DFT results

* Cs2TaI4Cl2 (C2/m): r²SCAN+rVV10 unsigned quadrupole coupling constant (QCC) of Ta 431 MHz, highest Ta NQR frequency 92.1 MHz, V_zz at the I nucleus 33.5 ×10²¹ V/m², (V_xx − V_yy)/V_zz at the I site 0.27, unsigned quadrupole coupling constant (QCC) of I 557 MHz, highest I NQR frequency 165 MHz
* Sn2GeSi (Fmm2): PET-MAD-S 1.6 (machine-learned potential) Debye temperature from elastic constants 237.6 K
* ScTaB4 (Immm): r²SCAN electronic density of states at the Fermi level N(E_F) 0.11 per eV per atom
* SrPbSe2 (P4/mmm): r²SCAN theoretical VBM–CBM gap 1.19 eV
* spinel cadmium chromium sulfide (Fd-3m): vdW-DF-cx formation energy -0.73 eV per atom
* CmP3O9·3H2O (P-6): r²SCAN E_hull 34 meV atom⁻¹, energy of cohesion 4.82 eV per atom, theoretical density 3.83 g cm⁻³, net magnetic moment 7 μB per formula unit, formation enthalpy with spin-orbit coupling -1.993 eV per atom
* HfAu2 (I4/mmm): MS2 net spin moment 0.00 μB/atom
* Mg3HgS4 (Cmmm), +1.8% shear deformation between [100] and [010]: r²SCAN lowest Γ-point phonon frequency excluding acoustic modes (imaginary reported as negative) 64.37 cm^-1
* C5H9BCl3CuNO3 (Cc): r²SCAN+rVV10 electron occupation of the 2p subshell per nitrogen atom 3.5, N 2p-band center vs. VBM (occupied states) -7.58 eV, electron occupation of the 1s subshell per hydrogen atom 0.5, H 1s-band center vs. VBM (occupied states) -7.11 eV, electron occupation of the 3d subshell per copper atom 9.3, Cu 3d-band center vs. VBM (occupied states) -1.95 eV
* C14H10BrNO2 (P-1): r²SCAN+rVV10 V_zz at the N nucleus -8.45 ×10²¹ V/m², (V_xx − V_yy)/V_zz at the N site 0.10, unsigned quadrupole coupling constant (QCC) of N 4.18 MHz, highest N NQR frequency 3.23 MHz, V_zz at the Br nucleus 76.9 ×10²¹ V/m², (V_xx − V_yy)/V_zz at the Br site 0.08
* W2Mo2S2Te5Se (Cm), +3% equibiaxial strain in (001): rev-vdW-DF2 atomic volume 24.3 Å³ per atom
* YIn(AsO4)2 (I-4m2), evaluated at temperature T = 600 K: r²SCAN 3rd-order/2nd-order force ratio in percent for thermal displacements with classical statistics 20, percent of heat-carrying phonon scattering due to four-phonon processes 14, coherences' conductivity κ_C as a percentage of total lattice thermal conductivity 21
* Ca4YAg5 (P4/mmm): r²SCAN CIE 1976 lightness 81, a* (CIELAB colour) 0.00, CIELAB yellow-blue coordinate b* 12, colour coordinate C* (CIELAB) 12
* O1-NiO2 (P-3m1), wavelength: 589: HSE06 with independent particles α at 589 nm based on the HSE06 electronic structure 0 per μm, HSE06 high-frequency dielectric constant in the independent-particle approximation 7.94
* Ba3As2Sb (P-62m): r²SCAN lowest Γ-point phonon frequency excluding acoustic modes (imaginary reported as negative) 53.69 cm^-1, direction-averaged lattice contribution to the thermal conductivity at 300 K 1.466 W/mK, basal-plane (⊥ c) lattice thermal conductivity at T = 300 K 1.559 W/mK, c-axis κ_lat at 300 K 1.279 W/mK, isotopically pure lattice thermal conductivity κ_pure at 300 K, averaged over x, y and z 1.468 W/mK
* Cu2MgSiTe3S(11-1) surface (Cm), terminated by Cu over Te, from the bulk band edges: r²SCAN+rVV10 surface ionization potential 5.48 eV